Within GGA-PBEsol, HfNbC2 (P4/mmm) (remark: doubtful) is found to have a mixing enthalpy with respect to Fm-3m HfC and Fm-3m NbC of -6.973 meV atom⁻¹.
HfNb3C4 (Pm-3m) was studied in GGA-PBEsol (remark: doubtful), where its mixing enthalpy with respect to Fm-3m HfC and Fm-3m NbC equals -10.80 meV atom⁻¹.